DFT results

Formula, Symmetry, System, Theory, Remark, Result
CuMn2O8P2, P-1, -, r2SCAN+U shifted to the HSE06 gap, -, refractive index at 589 nm at 22° to the c axis 1.71; RI at 589 nm (vibration direction 16° from b) 1.85; refractive index at 589 nm in a direction 39° from the a axis 2.00
Pmmn CuTe(001) on Ibam SiS2(010), -, -, r2SCAN+rVV10, this method failed a lab check: work of separation, W_sep 0.24 J/m²
C6Fe2Y, P-31m, -, PBEsol+DMFT, -, QP mass enhancement 1.558
V on F-terminated diamond(110), -, -, r2SCAN with HSE06 band edges, this method failed its lab check, electron Schottky barrier 1.32 eV; hole Schottky barrier 3.98 eV
La2MgTe5Zn, Cmc21, "missing lanthanum atom, at (0, 0.11, 0) on Wyckoff site 4a, growth optimized to form this defect", r2SCAN+rVV10 with HSE06 band edges, further charges may be stable, formation energy E_f of the defect with charge +1 for a Fermi level at the top of the valence band 2.51 eV; formation energy E_f of the defect with charge -1 for a Fermi level at the top of the valence band 2.59 eV; formation energy E_f of the defect with charge -2 for a Fermi level at the top of the valence band 3.06 eV; formation energy E_f of the defect with charge -3 for a Fermi level at the top of the valence band 3.65 eV
Ge4Pd4Sr3, Immm, -, r2SCAN, -, ε′(633 nm) -6.8; Im(ε) at 633 nm 8.6
ClInS4Sb2, C2/m, missing chlorine atom, r2SCAN+rVV10 with HSE06 band edges, further charges may be stable, ZPL (h⁺ capture at q = -1) 1.85 eV; Franck-Condon shift dFC for capture of a hole by a center of charge -1 0.99 eV; average phonon energy ⟨ħω⟩ for hole trapping at a defect of charge -1 17 meV; lower-bound estimate of the Huang–Rhys parameter S for hole trapping in charge state -1 56.6; classical barrier height Eb for nonradiative h⁺ capture at q = -1 0.19 eV; luminescence band maximum for radiative capture of a hole by the defect with charge -1 0.87 eV
rock salt silver chloride, -, -, r2SCAN, -, electron Fröhlich coupling constant 1.72; electron polaron stabilization energy 39 meV; electron polaron mass 0.39 m_0; Fröhlich α (holes) 3.21; Eb (hole polaron) 75 meV; polaron effective mass mp* (holes) 1.8 m_0
AlCu2Sr, P63/mmc, -, r2SCAN, -, calculated band gap 0.00 eV
GaAl3O6, R3, "neutral O vacancy, O-rich", r2SCAN, -, formation energy 6.04 eV
Rb2KYBr6, P21/c, -, r2SCAN+rVV10 shifted to the HSE06 gap, -, optical absorption edge at 1 μm⁻¹ (direct transitions only) 5.89 eV; calculated onset energy in excess of the band gap Eg 0.05 eV; optical absorption edge at 10 μm⁻¹ (direct transitions only) 5.98 eV; direct contribution to the absorption coefficient at 589 nm 0.00 per μm; ideal PCE at 0.5 μm absorber thickness (direct transitions only) 0.0 %
KRbTe5, Cm, -, r2SCAN+rVV10, -, convex hull distance ΔE_hull 0.0 meV/atom; E_coh per atom 2.67 eV per atom; crystallographic density Dx 4.80 g/cm³; formation energy with SOC -0.627 eV per atom
CuGa2Ir2MnTi2, P-4m2, -, r2SCAN, -, electric field gradient Vzz at Ti 0.87 ×10²¹ V/m²; electric field gradient asymmetry η at the titanium nucleus 0.80; Ti quadrupolar coupling constant CQ (absolute value) 5.20 MHz; highest nuclear quadrupole resonance frequency of titanium 1.04 MHz; electric field gradient Vzz at Mn -0.60 ×10²¹ V/m²
In2P4SnZn, I-42m, -, r2SCAN+rVV10, -, static k value 12.7
MoS4Se2V2, P3m1, -, HSE06, -, total magnetic moment per atom 0.23 μB per atom
K2PdSe2, Cmc21, -, PBEsol, -, median optical transition energy 3.548 eV